Simulation summary

When CuMn<sub>2</sub>Cl<sub>6</sub> (space group C2/m) is calculated with r2SCAN+U, the volume of the conventional unit cell is 381.6 Å³, the number of atoms in the cell is 18 and the volume per atom is 21.20 Å³.
When LaRhSi<sub>3</sub> (space group Fmm2) is calculated with HISS, the volume of the conventional unit cell is 352.7 Å³ and the number of formula units Z is 4.
We ran HSE on PtZnAg<sub>7</sub> (space group Imm2) and found that its volume of the conventional unit cell (Z = 2) is 305.3 Å³.
When HfZr<sub>4</sub>Se<sub>10</sub> (space group P-3m1) is calculated with r2SCAN+rVV10, the volume of the conventional unit cell is 383.2 Å³ and the number of formula units Z is 1.
We ran r²SCAN on Mg<sub>4</sub>Rh<sub>5</sub>Zn (space group P4/mmm) and found that its volume of the conventional unit cell (10 atoms) is 144.6 Å³.
When GdOs<sub>2</sub>CP (space group Cmcm) is calculated with r²SCAN, the volume of the conventional unit cell (Z = 4) is 298.6 Å³ and the volume per atom is 14.93 Å³.
When PdAsO<sub>4</sub> (space group I4<sub>1</sub>md) is calculated with r²SCAN, the volume of the conventional unit cell (Z = 4) is 252.4 Å³.
We ran MACE-MPA-0 (machine-learned potential) on CsRb<sub>3</sub>Pd<sub>2</sub>H<sub>4</sub> (space group Amm2) and found that its volume of the conventional unit cell (20 atoms) is 499.9 Å³ and its volume per atom is 25.00 Å³.
When CaSnGe (space group Cmcm) is calculated with r²SCAN, the volume of the conventional unit cell is 306.0 Å³ and the number of atoms in the cell is 12.
We ran r²SCAN on A15 Nb<sub>3</sub>Sb and found that its volume of the conventional unit cell is 147.3 Å³ and its number of atoms in the cell is 8.
When La4Pt3Te (space group P63/mmc) is calculated with r2SCAN+rVV10, the volume of the conventional unit cell is 460.5 Å³, the number of atoms in the cell is 16 and the volume per atom is 28.78 Å³.
We ran GGA-PBE on rock-salt LaSb (space group Fm-3m) and found that its volume of the conventional unit cell is 281.0 Å³ and its number of formula units Z is 4.
We ran PET-OMATPES (a learned potential that was trained on r2SCAN), at its own relaxed structure and not DFT's on YRh<sub>2</sub> (space group Fd-3m) and found that its volume of the conventional unit cell is 423.4 Å³ and its number of formula units Z is 8.
We ran r²SCAN on Mg<sub>2</sub>GeSi<sub>2</sub>O<sub>8</sub> (space group C2/m) and found that its volume of the conventional unit cell is 271.0 Å³ and its number of atoms in the cell is 26.
We ran HSE06+D3 on Sb2S2ICl (space group Pmc21) and found that its volume of the conventional unit cell (12 atoms) is 310.7 Å³.
We ran PBE+D3(BJ) on W2TiReS8 (space group P3m1) and found that its volume of the conventional unit cell (12 atoms) is 209.7 Å³ and its volume per atom is 17.48 Å³.